DFT results

Compound, Space group, Theory, Result
C14H14O3P2S, P-1, r2SCAN+rVV10, electron mass (at 14° from [10−1]) 1.2 m_e; electron mass (at 14° from [111]) 2.5 m_e; electron mass (at 18° from b) 8.7 m_e
triclinic gold bromide AuBr2, P-1, r2SCAN+rVV10, electron mass (at 14° from [01−1]) 0.72 m_e; electron mass (at 15° from [011]) 1.4 m_e; electron mass (at 13° from the normal to the bc plane) 3.4 m_e
orthorhombic SrBiO2Br, Cmcm, r²SCAN, electron mass (along c) 0.41 m_e; electron mass (along a) 0.50 m_e; electron mass (along b) 3.3 m_e
orthorhombic palladium selenide Pd2Se3, Pmmn, r2SCAN+rVV10, electron mass (along c) 0.50 m_e; electron mass (along a) 0.78 m_e; electron mass (along b) 1.4 m_e
triclinic CaSb2F12, P-1, r2SCAN+rVV10, electron mass (at 4° from [111]) 0.86 m_e; electron mass (at 29° from [110]) 0.89 m_e; electron mass (at 17° from a) 0.90 m_e
monoclinic silver copper chloride AgCuCl4, C2/c, r2SCAN+rVV10, electron mass (along a) 0.86 m_e; electron mass (along b) 5.1 m_e
tetragonal barium strontium titanium oxide BaSrTiO4, I4mm, r²SCAN, electron mass (in the ab plane) 0.47 m_e
orthorhombic barium strontium silicide BaSr3Si2, Pmc21, r²SCAN, electron mass (along a) 0.11 m_e; electron mass (along c) 0.45 m_e; electron mass (along b) 0.58 m_e
trigonal Rb3Na(CO3)2, P-3m1, r²SCAN, electron mass (in the ab plane) 0.67 m_e; electron mass (along c) 0.46 m_e
rhombohedral nickel osmium fluoride NiOsF6, R-3, r2SCAN+U, electron mass (in the ab plane) 12 m_e
orthorhombic CaP4O11, Cmce, r²SCAN, electron mass (along a) 0.56 m_e; electron mass (along c) 0.59 m_e; electron mass (along b) 0.64 m_e
monoclinic rubidium thallium mercury chloride RbTlHgCl4, P21/m, r2SCAN+rVV10, electron mass (at 2° from c) 0.76 m_e; electron mass (along b) 1.6 m_e; electron mass (at 2° from the normal to the bc plane) 3.8 m_e
monoclinic Na2NiV2O4F6·2H2O, P21/c, r2SCAN+U, electron mass (along c) 4.2 m_e; electron mass (along a) 9.9 m_e; electron mass (along b) 19 m_e
monoclinic samarium dysprosium yttrium nitride SmDy2YN4, P2/m, r²SCAN, electron mass (along b) 0.18 m_e; electron mass (across that direction) 0.19 m_e
orthorhombic strontium manganese tantalum oxide Sr4MnTaO8, Cmmm, r2SCAN+U, electron mass (along a) 1.1 m_e; electron mass (along c) 1.1 m_e; electron mass (along b) 8.2 m_e
tetragonal lithium strontium nitride Li4SrN2, I41/amd, r²SCAN, electron mass (in the ab plane) 0.35 m_e; electron mass (along c) 0.26 m_e